Compound; Symmetry; Functional; Result
AsSbSeY₃; C2; OFR2; "cell volume 304.8 Å³; number of formula units Z 2"
In2P2S2TeSe5; P1; DFT (r2SCAN); cell volume (12 atoms) 348.1 Å³
CaO₆SiTe; P312; SCAN; "cell volume (9 atoms) 105.8 Å³; volume per atom 11.75 Å³"
Zr6C; P-31m; DFT (r2SCAN); cell volume (Z = 1) 148.9 Å³